[MACE-MPA-0 (machine-learned potential)] ordered Ba3Mo0.5W1.5O9 [R3, rhombohedral]: unit cell volume (hexagonal axes) = 1314 Å³, number of atoms in the cell = 84, volume per atom = 15.64 Å³
[r²SCAN] Cs3PrSb2O6 [P-3m1, trigonal]: cell volume V = 280.4 Å³, number of formula units Z = 1